{"formula": "Ni2GeSi", "sg": "P21/c", "xc": "MACE-MPA-0 (machine-learned potential)", "unit cell volume [Å³]": 206.2, "number of formula units Z": 4}
{"formula": "YbPd₂Pt", "sg": "P4/mmm, tetragonal", "xc": "DFT (PBEsol)", "unit cell volume [Å³]": 63.38, "number of atoms in the cell": 4, "volume per atom [Å³]": 15.85}
{"formula": "ordered Cd₀.₈Mg₀.₂Se", "sg": "I-4m2, tetragonal", "xc": "PET-OMAD-S (machine-learned potential)", "unit cell volume [Å³]": 554.7, "number of atoms in the cell": 20, "volume per atom [Å³]": 27.74}
{"formula": "Ti6Ni16Ge7", "sg": "Fm-3m", "xc": "r2SCAN meta-GGA", "unit cell volume [Å³]": 1438, "number of atoms in the cell": 116}